Computed values

compound  space group  method  result
Na2F  P-3m1, no. 164  PBE+SOC  conventional cell volume 60.09 Å³; number of atoms in the cell 3; volume per atom 20.03 Å³
3R-TaSe2  -  rev-vdW-DF2  conventional cell volume (hexagonal axes) 198.0 Å³; number of atoms in the cell 9
α-Bi2SeO5  Aem2  PET-OMat-S+D3(BJ) (machine-learned potential)  conventional cell volume (Z = 8) 1028 Å³; volume per atom 16.06 Å³
Zn2AlBiO6  R3, no. 146  r²SCAN  conventional cell volume (hexagonal axes, Z = 3) 324.8 Å³
Zr2MoHfSi4  Pm, no. 6  DFT-LDA  conventional cell volume 127.9 Å³; number of formula units Z 1; volume per atom 15.98 Å³
CuZn  Pmmn, no. 59  GGA-PBEsol  conventional cell volume (4 atoms) 49.49 Å³
Fe2O3  R-3c, no. 167  rigid-ion Morse (force field)  conventional cell volume (hexagonal axes, Z = 6) 285.1 Å³
CaCu5-type LaCu5  -  r²SCAN  conventional cell volume 93.06 Å³; number of formula units Z 1; volume per atom 15.51 Å³
AlGa5N6  P31m, no. 157  PET-MAD-S 1.6 (machine-learned potential)  conventional cell volume (Z = 1) 134.5 Å³
MgBeSn2P4  I-4, no. 82  MS1  conventional cell volume (Z = 2) 358.9 Å³
MoWO6  P4mm, no. 99  DFT-LDA  conventional cell volume (8 atoms) 108.8 Å³; volume per atom 13.60 Å³
Hg2SeTe  P3m1, no. 156  Stillinger-Weber (force field)  conventional cell volume (4 atoms) 123.4 Å³
Sr6P3N  R-3, no. 148  r2SCAN+rVV10  conventional cell volume (hexagonal axes) 1873 Å³; number of atoms in the cell 60
Sc3ZnGa2  P4/mmm, no. 123  GAM  conventional cell volume 114.0 Å³; number of atoms in the cell 6
Zn4Te5  C2, no. 5  r2SCAN+rVV10  conventional cell volume (18 atoms) 523.8 Å³
CdHgSeTe  P3m1, no. 156  Stillinger-Weber (force field)  conventional cell volume 123.6 Å³; number of atoms in the cell 4
Cu2LaSbO2SSe  Imm2  GGA-PBEsol  conventional cell volume 516.9 Å³; number of atoms in the cell 32
InGa2N3  Imm2  TM  conventional cell volume (Z = 2) 152.5 Å³; volume per atom 12.71 Å³
Ac2ThSnSe3  Cc, no. 9  r2SCAN+rVV10  conventional cell volume 824.0 Å³; number of atoms in the cell 28
SrRh3As2  C2/m  r²SCAN  conventional cell volume (36 atoms) 630.7 Å³
ScIrRh2  P4/mmm, no. 123  MACE-MPA-0 (machine-learned potential)  conventional cell volume 61.17 Å³; number of formula units Z 1; volume per atom 15.29 Å³
KYbO2  R-3m  GGA-PBEsol  conventional cell volume (hexagonal axes, Z = 3) 179.9 Å³
HfV3C4  Pm-3m, no. 221  DFT-LDA  conventional cell volume (Z = 1) 75.57 Å³; volume per atom 9.446 Å³
YSc2InN4  Pmm2  GGA-PBEsol  conventional cell volume (8 atoms) 98.42 Å³; volume per atom 12.30 Å³
BaRhIn6  P4/mmm, no. 123  r²SCAN  conventional cell volume 209.3 Å³; number of formula units Z 1; volume per atom 26.16 Å³
Dy2Co2Ga  Immm  r²SCAN  conventional cell volume 185.3 Å³; number of atoms in the cell 10
LaPtGe  I41md, no. 109  GGA-PBE  conventional cell volume 280.0 Å³; number of atoms in the cell 12; volume per atom 23.33 Å³
TiSn2Se6  R-3, no. 148  HSE06+D3(BJ)  conventional cell volume (hexagonal axes, Z = 3) 637.0 Å³
Mg17AgAl11  Cm, no. 8  r²SCAN  conventional cell volume 1139 Å³; number of formula units Z 2
ZnRh2  Fd-3m, no. 227  PET-OMat-S (machine-learned potential)  conventional cell volume (24 atoms) 372.5 Å³
Ba2RuFeSe6  Fm-3m, no. 225  GGA-PBEsol  conventional cell volume 950.1 Å³; number of formula units Z 4; volume per atom 23.75 Å³
V2NbB4  Immm  PET-OMat-S (machine-learned potential)  conventional cell volume (14 atoms) 129.5 Å³; volume per atom 9.252 Å³